Simulation summary

Compound	Symmetry	Method	Remark	Result
sodium bismuth disulfide	P4/mmm	DFT-PBE	-	cell volume V 93.13 Å³; number of atoms in the cell 4
Al4In3Ga	P4/mmm	PET-OMat-S (machine-learned potential)	doubtful: it relaxed to a cell whose proportions differ from the given one's by over 8%	cell volume V 167.5 Å³; number of formula units Z 1
ZnCd4S4Se	Cm	DFT-r2SCAN	-	cell volume V 496.3 Å³; number of formula units Z 2
In2Se3	Cm	r2SCAN+rVV10	-	cell volume V (60 atoms) 1606 Å³; volume per atom 26.76 Å³
Cu2Au13	P-1	DFT-r2SCAN	-	cell volume V (15 atoms) 252.4 Å³
vanadium trifluoride oxide	Cmc2_1	r2SCAN+rVV10	-	cell volume V (Z = 4) 240.2 Å³; volume per atom 12.01 Å³
rock-salt yttrium(III) nitride	-	DFT-PBEsol	-	cell volume V (8 atoms) 114.4 Å³
Ga3Al2As5	R3m	DFT-PBEsol	-	cell volume V (hexagonal axes) 684.1 Å³; number of atoms in the cell 30
GaAlAsSb	Pm	DFT-PBE	-	cell volume V 215.0 Å³; number of formula units Z 2
GaB2NP2	P3m1	PBEsol+D4+SOC	-	cell volume V (6 atoms) 68.94 Å³; volume per atom 11.49 Å³
MgCd2CuO4	R3m	CHGNet 0.3.0 (machine-learned potential)	-	cell volume V (hexagonal axes) 348.8 Å³; number of atoms in the cell 24
NbIr2Ni	Cmcm	MACE-MPA-0 (machine-learned potential)	-	cell volume V (Z = 4) 228.1 Å³; volume per atom 14.25 Å³
niobium(III) nitride	Fm-3m	r2SCAN+rVV10	-	cell volume V (8 atoms) 85.41 Å³
SrCaRhAgN	Pmmm	r2SCAN+SOC	-	cell volume V (5 atoms) 103.5 Å³
FeS	F-43m	PET-OMat-S (machine-learned potential)	-	cell volume V 129.6 Å³; number of atoms in the cell 8
Nd2NiSb2	P-4m2	DFT-r2SCAN	-	cell volume V (5 atoms) 133.8 Å³; volume per atom 26.76 Å³